Calculated properties

Within r2SCAN+rVV10, TlCePdSe$_3$ in P2$_1$/m is found to have a mean Tl Bader volume of 30.1 Å^3, a mean Ce Bader volume of 19.6 Å^3, a mean Pd Bader volume of 18.9 Å^3 and a mean Se Bader volume of 31.4 Å^3.
Within r2SCAN+U, mullite-type BiMn$_2$O$_5$ (at 300 kelvin) is found to have a lattice thermal conductivity κ$_L$ of 5.4 W m-1 K-1, an isotope-pure lattice thermal conductivity (LTC) of 5.5 W m-1 K-1, a lattice thermal conductivity at a grain size of 100 nm of 3.6 W m-1 K-1, a thermal diffusivity of the lattice of 2.0 mm²/s, a heat capacity at constant volume (C$_v$) of 2.72 MJ/(m³ K) and an anharmonic phonon line width in % of frequency (heat-capacity-weighted average) of 1.4.
Within r²SCAN, Re2P5 in P-1 is found to have a formation enthalpy of -0.44 eV/atom.
Ba$_7$Sb$_4$O in C2/m was studied in r2SCAN+rVV10 shifted to the HSE06 gap, where its RI (long-wavelength limit) equals 2.71, its ion-clamped dielectric constant equals 7.33, its real refractive index (589 nm) equals 3.24, its birefringence Δn at long wavelengths equals 0.035, its Δn(589 nm) equals 0.239 and its threshold energy for direct absorption of 1 per micrometer equals 1.72 eV.
A sheet of VSn$_2$Se$_6$ in C2/m (2 layers thick) was studied in HSE06+D3(BJ), where its magnetic moment per atom equals 0.11 μ_B/atom.
Au substituting for Ni (site 5 of 5) in Co2Pd7Ni5 in P3m1 (6.67% Au) was studied in PBEsol, where its average DOS within approximately ±0.4 eV of the Fermi level equals 1.403 states/eV per atom, its spin polarisation in the vicinity of the Fermi level equals -59.70 %, its total spin moment per cell equals 27.65 μ_B and its maximum local spin moment equals 2.015 μ_B.
ScHfN2 in P63/mmc was studied in r²SCAN, where its mean Sc Bader volume equals 9.6 Å^3, its mean Hf Bader volume equals 10.6 Å^3 and its mean N Bader volume equals 13.0 Å^3.
La$_5$Sn$_2$Si in Pbam was studied in r²SCAN, where its Sn 5p PDOS per atom integrated over occupied states equals 3.0, its band center ε_5p − E$_F$ of occupied Sn states equals -1.45 eV, its Si 3p PDOS per atom integrated over occupied states equals 2.9 and its band center ε_3p − E$_F$ of occupied Si states equals -1.68 eV.
Within r²SCAN, CuCdGaS$_3$ in Cm is found to have a V$_{zz}$ at the Ga nucleus of -4.93 ×10²¹ V/m², a quadrupole asymmetry parameter for gallium of 0.28, a magnitude of the Ga quadrupole coupling constant of 20.4 MHz and a highest NQR transition frequency for Ga of 10.3 MHz.
SrIrSi in P4/nmm was studied in PBEsol, where its formation enthalpy equals -0.76 eV/atom.
the La$_4$BiTe$_7$ (001) surface in P-42m was studied in r2SCAN+rVV10, where its work function Φ equals 4.67 eV.
Within r²SCAN, Y$_4$MgIn$_2$ in R-3m is found to have a highest spin moment in any atom-centred sphere of 0.24 μ_B.
Within r²SCAN, HgZnS$_2$ in Pmn2$_1$ is found to have a static dielectric constant κ of 13.9.
Within r²SCAN, BaFe$_6$Co$_6$Sn$_6$ in P-3 is found to have a mass density of 7.56 g/cm3, an E$_{coh}$ of 4.07 eV/atom and a DOS at the Fermi level of 0.384 per eV per atom.
Within r²SCAN, Mg3Zr2 in I4/mmm is found to have a formation enthalpy of -0.02 eV/atom.
Within r²SCAN, LaPd7 in Fm-3m is found to have an unscreened plasma energy of the conduction electrons of 3.71 eV, a lowest-energy plasmon of 9.21 eV, a Q$_{LSP}$ (−ε′/ε″) at 633 nm of 0.22, a total solar absorptance of an opaque surface of 41 %, a visible light transmission (VLT) through a 10 nm film of 34 % and a mean ε2 over 800–2500 nm (interband only, no Drude term) of 47.